When triclinic CrW$_3$O$_{12}$ (space group No. 1) is calculated with r²SCAN, the energy offset between the first and second valence bands is 0.02 eV.

When monoclinic Na$_2$TiS$_3$ (space group No. 12) is calculated with r²SCAN, the energy offset between the first and second valence bands is 0.01 eV.

We ran r²SCAN on LaBiCu2O2Se2 (space group P4mm) and found that its energy offset between the first and second valence bands is 0.00 eV.

We ran r²SCAN on La3Cu3Sb4 (space group I-43d) and found that its energy offset between the first and second valence bands is 0.00 eV.

We ran r²SCAN on monoclinic YSiS$_3$ (space group No. 14) and found that its energy offset between the first and second valence bands is 0.23 eV.

When trigonal Rb$_3$HCl$_2$ (space group No. 164) is calculated with r²SCAN+rVV10, the energy offset between the first and second valence bands is 2.05 eV.

We ran r²SCAN on KGaSn2F8 (space group P-1) and found that its energy offset between the first and second valence bands is 0.71 eV.

When Ra3CdGe2O8 (space group P-3m1) is calculated with r²SCAN, the energy offset between the first and second valence bands is 0.00 eV.

When triclinic CsSb$_2$Br$_7$ (space group No. 2) is calculated with r²SCAN+rVV10, the energy offset between the first and second valence bands is 0.03 eV.

We ran r²SCAN+rVV10 on monoclinic KTaCl$_6$ (space group No. 15) and found that its energy offset between the first and second valence bands is 0.00 eV.

When rhombohedral Rb$_5$InPb$_8$ (space group No. 166) is calculated with r²SCAN, the energy offset between the first and second valence bands is 0.36 eV.

When TlPO2F2 (space group Cmcm) is calculated with r²SCAN+rVV10, the energy offset between the first and second valence bands is 0.00 eV.

When BiCdSe2Cl (space group C2/m) is calculated with r²SCAN+rVV10, the energy offset between the first and second valence bands is 0.06 eV.

When trigonal LiAc$_3$B$_2$O$_8$ (space group No. 164) is calculated with r²SCAN, the energy offset between the first and second valence bands is 0.24 eV.

When cubic RaPb$_3$Cl$_8$ (space group No. 221) is calculated with r²SCAN+rVV10, the energy offset between the first and second valence bands is 0.00 eV.

We ran r²SCAN+rVV10 on triclinic C$_{32}$H$_{26}$O$_6$ (space group No. 2) and found that its energy offset between the first and second valence bands is 0.12 eV.

When trigonal CsAgSnCl$_6$ (space group No. 149) is calculated with r²SCAN+rVV10, the energy offset between the first and second valence bands is 0.00 eV.

When monoclinic C$_{15}$H$_{18}$O$_2$S (space group No. 4) is calculated with r²SCAN+rVV10, the energy offset between the first and second valence bands is 0.09 eV.

We ran r²SCAN on tetragonal ReGaSi (space group No. 129) and found that its energy offset between the first and second valence bands is 0.06 eV.

We ran r²SCAN+rVV10 on rhombohedral C$_9$H$_{18}$AgClN$_6$S$_3$ (space group No. 161) and found that its energy offset between the first and second valence bands is 0.19 eV.

We ran r²SCAN+rVV10 on triclinic C$_{14}$H$_{11}$ClF$_3$N (space group No. 2) and found that its energy offset between the first and second valence bands is 0.00 eV.

We ran r²SCAN+rVV10 on C3H9N9O2 (space group P21) and found that its energy offset between the first and second valence bands is 0.00 eV.

We ran r²SCAN+rVV10 on monoclinic C$_{16}$H$_{30}$N$_2$O$_4$ (space group No. 5) and found that its energy offset between the first and second valence bands is 0.08 eV.

When rhombohedral Sr$_3$YCoO$_6$ (space group No. 167) is calculated with r²SCAN+U, the energy offset between the first and second valence bands is 0.18 eV.

When monoclinic Sr$_3$Pt$_2$O$_6$ (space group No. 15) is calculated with r²SCAN, the energy offset between the first and second valence bands is 0.23 eV.